Simulation summary

crystal	space group	case	theory	remark	result
rhombohedral calcium nitride chloride	No. 166	-	HSE	-	electronic permittivity 4.08; refractive index 2.02; birefringence 0.055; reflectance below the gap 0.114; electronic polarisability 9.16 Å³ per formula unit
Ag2Ni2TeO6	C2/m	-	r2SCAN+U	elastically unstable	elastic constant (C44) -6.6 GPa; elastic constant (C55) 3.4 GPa; elastic constant (C66) 70.9 GPa; elastic constant (C15) -4.1 GPa; elastic constant (C25) -2.4 GPa; elastic constant (C35) -5.1 GPa
Mg2Si3(BF4)4F12	P3	-	G0W0 from r2SCAN, before the exciton	-	calculated band gap by G0W0, before the exciton 13.80 eV
Hf2ZrPt4Sb4	I-42m	Hf vacancy	r2SCAN with HSE06 band edges	-	transition level above valence band (-3/-4) 0.70 eV; transition level below conduction band (-3/-4) 0.76 eV